DFT results

Crystal; Symmetry; Case; Theory; Result
Y3Ni8In; R3m; -; r2SCAN; "width of the photon-energy range with hyperbolic dispersion 0.00 eV; average interband dielectric loss factor ε″ over the 800–2500 nm band 47"
orthorhombic GdMnO3; -; -; r2SCAN+U; formation energy -2.98 eV per atom
cubic VO; -; geometry optimized at the r²SCAN+U level; G0W0@r2SCAN+U; theoretical bandgap energy 2.84 eV
YTi3Fe8; R3m, rhombohedral; -; r2SCAN + spin-orbit coupling; orbital moment per Y atom (M ∥ c) -0.003 Bohr magnetons
ordered Al0.25In0.75Br3; C2, monoclinic; biaxial ε∥ = +2.4%, (100) plane; sX-LDA; theoretical bandgap energy 3.34 eV
Ba2CaCu2HgO6 (Hg1212); -; temperature: 300 K; r2SCAN; "κph ∥ a 3.9 W/m·K; lattice thermal conductivity along the b axis 3.9 W/m·K; c-axis phonon thermal conductivity kph 2.4 W/m·K"
ZnBeTe2; R3m, rhombohedral; -; r2SCAN; "powder SHG coefficient 20.1 pm/V; max. d_SHG (all polarizations parallel) 29.9 pm/V; Miller coefficient 0.079 pm/V"
ScBiO3(100); Pnma, orthorhombic; slab thickness = 8.8 Å; r2SCAN+D3(BJ); specific surface energy 1.20 J/m^2
Mg2Pd2Zn3; C2/m, monoclinic; -; r2SCAN; elastic constant C46 5.5 GPa
BaPdO3; P63mc, hexagonal; ε = +2.4% along [11-20], all other strain components zero; r2SCAN; static εr 15.4
Ti3Co; Pnma, orthorhombic; -; r2SCAN; "electric field gradient (EFG) Vzz at cobalt nuclei 8.82 ×10²¹ V/m²; ηQ(Co) 0.01; absolute value of the nuclear quadrupole coupling constant of cobalt 89.5 MHz; highest Co NQR frequency 19.2 MHz"
CsSb(PO4)2; P-3, trigonal; -; HSE06; "high-frequency dielectric constant ε∞ 2.55; refractive index 1.60; double refraction 0.003; reflectance in the transparent region below the gap 0.053; electronic polarizability 15.4 Å³ per formula unit"
YSc2AuN; P4/mmm; -; r2SCAN; "plasma frequency 2.43 eV; Fermi-surface rms average of vF 2.80 ×10⁵ m/s; bulk resistivity × electron mean free path 26.6 ×10⁻¹⁶ Ω m²; minimum plasma frequency 1.97 eV; Drude plasma energy (maximum over directions) 2.63 eV; ρλ along the most favorable axis 23.5 ×10⁻¹⁶ Ω m²"
KAg5S3; P-62c, hexagonal; -; r2SCAN + spin-orbit coupling; electronic band gap at the r2SCAN+SOC level 0.76 eV
Rb2O(111) on trigonal SiO2(10-10); -; -; r2SCAN+rVV10; shortest interfacial contact distance 2.79 Å
CaZr4Ir5; P4/mmm, tetragonal; -; r2SCAN; "number of electrons in occupied 4d states per Zr atom 3.0; occupied Zr 4d band center relative to the Fermi level -3.59 eV; number of electrons in occupied 5d states per Ir atom 8.1; occupied Ir 5d band center relative to the Fermi level -3.24 eV"